Computed values

ordered Ga0.5Al0.5Sb (R3m) by Boltzmann equation in r²SCAN => fraction of the phonon thermal conductivity carried by interband tunneling at 300 K (r2SCAN BTE) 0.12 %, κph anisotropy ratio (max/min, 300 K, r2SCAN-BTE) 1.09, smallest eigenvalue of the κL tensor at 300 K (r2SCAN-BTE) 38.54 W/(m K), mean fractional phonon linewidth at T = 300 K from r²SCAN Boltzmann transport calculations 0.38 %, average lattice thermal conductivity at 300 K (r2SCAN) 40.8 W/(m K)